DFT results

| Crystal | Space group | Theory | Remark | Result |
|---|---|---|---|---|
| Ba2AgO3 | Cmcm | r2SCAN | - | magnetic moment per formula unit 0.00 μB |
| rhombohedral KNa3O2 | R-3m | r²SCAN+rVV10 | - | total magnetic moment 0.00 μB per formula unit |
| Ce6Pd16Al7 | Fm-3m | r2SCAN | the magnetic order is undecided | net magnetic moment 0.00 μB per formula unit |
| KBa2SnS4Cl | I4/mcm | PBE | - | magnetic moment 0.00 μB/formula unit |
| monoclinic Bi24Cu7FeO48 | C2 | r²SCAN+U | - | total spin moment 5.00 μB per formula unit |
| cubic CrIr3 | Pm-3m | LDA | - | total magnetic moment 1.02 μB/formula unit |
| tetragonal gadolinium oxide bromide (GdOBr) | P4/nmm | PBEsol+SOC | other calculations of this phase find no net moment | total magnetic moment per formula unit 6.95 μ_B |
| rhombohedral Ti26Pd27Sn25 | R3 | r2SCAN | the magnetic order is undecided | total magnetic moment per formula unit 2.00 μB |
| monoclinic MoAs4 | C2/c | r2SCAN | - | net magnetic moment 0.00 μB/formula unit |
| monoclinic LaNi2In2 | C2/m | r²SCAN+rVV10 | - | magnetic moment per formula unit 0.00 μB |
| hexagonal DyAuSn | P6_3mc | PBEsol | other calculations of this phase find no net moment | total spin moment per formula unit 4.76 μB |
| hexagonal Ca5V3O13 | P-6 | r²SCAN+U | - | total magnetic moment 0.00 μB per formula unit |
| IrCoAl2 | P4/mmm | LDA | - | magnetic moment 0.00 μB/formula unit |
| orthorhombic CeRuC2 | Cmcm | r2SCAN | - | net magnetic moment 0.00 μB/formula unit |
| cubic Mo4FeS8 | F-43m | WC | another spin order may be lower | net magnetic moment 3.30 μB/formula unit |
| tetragonal Si2OSe3 | P-4n2 | r2SCAN | - | magnetic moment per formula unit 0.00 μB |
| Nb3Co2Ga | Fd-3m | PBE | - | total magnetic moment 0.00 μB per formula unit |
| orthorhombic TlPSe2S | Cmmm | r²SCAN+rVV10 | - | net moment 0.00 μB/formula unit |
| Hf2Nb2C3 | P4/mmm | r2SCAN | - | net magnetic moment 0.00 μB per formula unit |
| cubic RbKPdI6 | F-43m | HSEsol | - | magnetic moment 0.00 μB/formula unit |
| orthorhombic FePt2 | Immm | PBEsol+SOC | - | total magnetic moment 3.46 μB per formula unit |
| trigonal Bi2Ni(TeO6)(SeO4)2 | P-31c | r²SCAN+rVV10 | - | total magnetic moment per formula unit 0.00 μ_B |
| 3R-NbS2 | R3m | vdW-DF3-opt2 | - | total spin moment 0.00 μB per formula unit |
| CaCo2GeO6 | C2/m | r2SCAN | - | total magnetic moment 0.00 μB/formula unit |